Simulation summary

1. trigonal Bi₂Ga₂Te₅ [P-3m1]: r2SCAN+D4 mass per unit volume 6.61 g/cm^3, E_hull (compound itself excluded from the hull) 21 meV/atom
2. rhombohedral Ba₂PdTe [R-3m]: r2SCAN+rVV10 mass per unit volume 5.50 g/cm^3, E_hull (compound itself excluded from the hull) 131 meV/atom, atomisation energy per atom 4.06 eV per atom
3. tetragonal O [I4/mmm]: r2SCAN+D4 mean atomic volume 14.8 Å³ per atom
4. PtO2, sheet: LDA enthalpy of formation -0.74 eV per atom
5. tetragonal CuMgPdSc [P4/nmm]: r2SCAN mass per unit volume 5.98 g/cm^3, E_hull (compound itself excluded from the hull) 34 meV/atom, atomisation energy per atom 3.93 eV per atom, total DOS at the Fermi energy 0.49 per eV per atom
6. monoclinic Cl₄LiNbO [C2]: r2SCAN+D4 mean atomic volume 21.5 Å³ per atom
7. 2H-CSi [P6₃mc]: PBEsol on HSE06 bands+SOC μh in the basal plane at room temperature 141.7 cm2/V·s, 300 K hole mobility along the crystallographic c axis 120.0 cm2/V·s, average hole drift mobility in the plane of strain at room temperature 141.7 cm2/V·s, hole mobility μ⊥ at room temperature (perpendicular to the strain plane) 120.0 cm2/V·s [experimental value: CSi (4H, P63mc): hole mobility 120 cm²/(V s) (in the basal plane, 298 K), hole mobility 120 cm²/(V s) (along c, 298 K), hole mobility 115 cm²/(V s) (298 K, undoped)]
8. hexagonal close-packed Ti: SevenNet-l3i5 (machine-learned potential) lowest optical phonon frequency at Γ (imaginary shown as negative) 89.28 cm-1
9. monoclinic BaBiO₆SrTa [P2₁]: a calculation of effective masses (r2SCAN on HSE06's structure, without spin-orbit coupling) average effective mass of holes with the r²SCAN functional 8.74 mₑ, conduction-band density of states effective mass 0.96 mₑ, electron effective mass in the lightest direction 0.70 mₑ, effective electron mass mn* in the direction of largest mass 1.43 mₑ, energy separation to the next conduction band at the CBM 0.19 eV, valence-band DOS effective mass 9.67 mₑ
10. cubic H₃INa₄ [Pm-3m]: PBE mean atomic volume 23.1 Å³ per atom
11. monoclinic O₁₀P₂Sn₅ [C2]: an independent-particle absorption spectrum (r2SCAN, shifted to HSE06's gap) double refraction for 589 nm light 0.146, index of refraction at 589 nm 2.17, theoretical absorption onset offset E_onset − Eg 0.76 eV
12. monoclinic Cl₆CoTc [P2/m], double counting: following, kelvin: 600: PBEsol+DMFT at 600 K, paramagnetic paramagnetic bandgap Eg calculated with DMFT 1.7 eV, largest persistent on-site moment along one axis in the paramagnetic DMFT solution 2.9 Bohr magnetons